Computed values

- barite (BaSO₄): r2SCAN meta-GGA unit cell volume 348.5 Å³, number of formula units Z 4, volume per atom 14.52 Å³
- cubic AlAu₂Mg (No. 225): DFT-LDA unit cell volume 255.8 Å³, number of formula units Z 4
- tetragonal ZrSnO₃ (No. 99): DFT (PBEsol) unit cell volume 71.19 Å³, number of formula units Z 1, volume per atom 14.24 Å³
- RbKZn2F6 (Fm-3m): PET-MAD-S 1.6 (machine-learned potential) unit cell volume 541.1 Å³, number of atoms in the cell 40
- trigonal GaB₃N₃P (No. 156): GFN1-xTB (tight binding) unit cell volume (Z = 1) 94.53 Å³
- orthorhombic GaZnPS (No. 29): HSEsol unit cell volume 314.7 Å³, number of formula units Z 4
- tetragonal GaZnAg₂Pd₄ (No. 123): PET-MAD-S 1.6 (machine-learned potential) unit cell volume 121.1 Å³, number of formula units Z 1
- monoclinic Sn₂Ge₂S₃Se (No. 8): DFT-LDA unit cell volume 350.0 Å³, number of atoms in the cell 16, volume per atom 21.87 Å³